Simulation summary

With r2SCAN, we obtain for orthorhombic Sc₂TeS₂ (Immm) a κL along a at 300 K (BTE, r2SCAN) of 6.48 W/(m·K), a b-axis lattice thermal conductivity at 300 K from the Boltzmann transport equation with r2SCAN of 7.56 W/(m·K), a phonon thermal conductivity along the c axis at 300 K from r2SCAN Boltzmann transport calculations of 4.41 W/(m·K), a mean free path above which phonons carry half of the heat at 300 K (Boltzmann transport, r²SCAN) of 23.2 nm, an isotropic average of the lattice thermal conductivity tensor at 300 K without isotopic disorder (phonon Boltzmann equation, r2SCAN meta-GGA) of 6.22 W/(m·K) and a relative weight of four-phonon processes in the scattering of heat-conducting phonons at 300 K (r2SCAN Boltzmann transport) of 15.1 %.

With r2SCAN+rVV10 with HSE06 band edges, we obtain for Fe on Hf's site in HfS2 (R-3m) a charge-state transition level (+/0) referenced to the VBM of 0.35 eV, a charge-state transition level (+/0) under the CBM of 1.43 eV, a charge-state transition level (0/-) referenced to the VBM of 0.62 eV, a charge-state transition level (0/-) under the CBM of 1.15 eV, a charge-state transition level (-/2-) referenced to the VBM of 1.56 eV and a charge-state transition level (-/2-) under the CBM of 0.22 eV.

Calculations on orthorhombic Ni₄AgGa (Cmmm) with optB88-vdW yield a N(E) within ~0.2 eV of EF of 1.215 states/eV per atom.

Calculations on the (110) surface of tetragonal La₂InGa (P4/mmm) (10.7 Å thin film) with r2SCAN+rVV10+SOC yield an electron work function of 2.95 eV.

Calculations on monoclinic Sc₂Se₃ (C2/c) with r2SCAN yield a C44 of 47.6 GPa, a C55 of 40.2 GPa, a C66 of 33.0 GPa, a C15 of -4.7 GPa, a C25 of 11.4 GPa and a C35 of 0.5 GPa.

With r2SCAN, we obtain for V_Ti⁰ in gamma-TiCu (Ti-rich regime) (remark: ends as Cu on Ti's site beside a vacancy of Cu) a ΔEf of 2.43 eV.

With HSE06 + SOC, we obtain for hole-type charge carriers in antiperovskite K₃AuO a thermopower at 900 K for a doping level of 1e+18 cm⁻³ of 819 μV/K, a thermopower at 900 K for a doping level of 1e+19 cm⁻³ of 681 μV/K, a thermopower at 900 K for a doping level of 1e+20 cm⁻³ of 484 μV/K and a thermopower at 900 K for a doping level of 1e+21 cm⁻³ of 284 μV/K.

With r2SCAN+rVV10, we obtain for monoclinic ZrNbTe₃ (C2/m) a Zr 4d contribution to N(EF) in states per eV per Zr atom of 0.45, a Nb 4d contribution to N(EF) in states per eV per Nb atom of 0.47, a Te 5s contribution to N(EF) in states per eV per Te atom of 0.007 and a Te 5p contribution to N(EF) in states per eV per Te atom of 0.13.

With PBEsol, we obtain for Co_Pu⁰ in orthorhombic PuCo₂Si₂ (Fmmm) (30-atom simulation cell) a N(E) within ~0.4 eV of EF of 1.503 states/eV per atom, a near-EF spin polarization of 15.29 %, a cell spin magnetic moment of 4.67 μ_B and a largest on-site spin moment of 4.642 μ_B.

With r2SCAN+rVV10, we obtain for rhombohedral Cs₃Ce₃ThTe₈ (R3̄m) an E_hull of 10 meV atom⁻¹, a cohesive energy Ec of 4.40 eV/atom, a D_calc of 5.17 g/cm3 and a ΔHf (incl. SOC) of -1.612 eV/atom.

With r2SCAN, we obtain for Fe4ZnC (C2/c) a Fe 3d contribution to N(EF) in states per eV per Fe atom of 0.71, a Zn 3d contribution to N(EF) in states per eV per Zn atom of 0.016 and a C 2p contribution to N(EF) in states per eV per C atom of 0.18.

Calculations on tetragonal Ti₂CoIr (P4/mmm) with r2SCAN yield a Co spin moment magnitude (with SOC) of 1.60 μ_B.

Calculations on monoclinic BaCuMgF₇ (P2₁/c) with r2SCAN yield a mean atoms-in-molecules (AIM) basin volume for Ba of 23.1 Å3, a mean atoms-in-molecules (AIM) basin volume for Cu of 7.0 Å3, a mean atoms-in-molecules (AIM) basin volume for Mg of 4.5 Å3 and a mean atoms-in-molecules (AIM) basin volume for F of 13.2 Å3.

With r2SCAN, we obtain for tetragonal NbV₂Sn (P4/mmm) a Nb 4d contribution to N(EF) in states per eV per Nb atom of 0.27, a V 3d contribution to N(EF) in states per eV per V atom of 0.71, a Sn 5s contribution to N(EF) in states per eV per Sn atom of 0.034 and a Sn 5p contribution to N(EF) in states per eV per Sn atom of 0.11.

With HSE06, we obtain for tetragonal AlO (I4/mmm) an a of 3.503 Å, a c-axis length of 8.304 Å, a D_calc of 2.802 g/cm3, a mean nearest-neighbour distance of 1.916 Å and a mean interatomic distance between aluminum and its 4 nearest neighbouring atoms of 1.916 Å.

With r2SCAN, we obtain for monoclinic Sr₂Pt(OH)₈ (P2₁/c) a vibrational free energy at 50 K of 167 meV atom⁻¹, a vibrational free energy at 100 K of 166 meV atom⁻¹, a vibrational free energy at 200 K of 158 meV atom⁻¹, a vibrational free energy at 298 K of 146 meV atom⁻¹, a vibrational free energy at 600 K of 79 meV atom⁻¹ and a vibrational free energy at 1000 K of -54 meV atom⁻¹.

Calculations on trigonal YAcAu₂Si₂ (P3̄m1) with r2SCAN yield a N(EF) with SOC of 0.32 per eV per atom.

With r2SCAN, we obtain for GdHPo (P-6m2) a mean atoms-in-molecules (AIM) basin volume for Gd of 17.7 Å3, a mean atoms-in-molecules (AIM) basin volume for H of 9.0 Å3 and a mean atoms-in-molecules (AIM) basin volume for Po of 37.4 Å3.

Calculations on UFe4P12 (Im-3) with r2SCAN yield a mean atoms-in-molecules (AIM) basin volume for U of 18.0 Å3, a mean atoms-in-molecules (AIM) basin volume for Fe of 9.8 Å3 and a mean atoms-in-molecules (AIM) basin volume for P of 14.6 Å3.

Calculations on triclinic C₁₃H₁₁CuN₃O₂S (P1̄) with HSE06 yield a maximum absolute local magnetic moment on Cu (atomic-sphere integration) of 0.75 μ_B.

Calculations on monoclinic RbSrZnCl₅ (C2/c) with r2SCAN+rVV10 yield a ΔHf of -2.19 eV/atom.

Calculations on K6O2S (P-31m) (at 6 GPa) with PBEsol0 yield a computed minimum direct band gap of 3.679 eV.

With PBEsol, we obtain for rhombohedral Zr₁₀ON₁₀ (R3m) a V/N of 11.8 Å^3/atom.

With HSE06, we obtain for monoclinic K₃PdSc₂O₆ (C2/m) a computed VBM–CBM gap of 2.52 eV.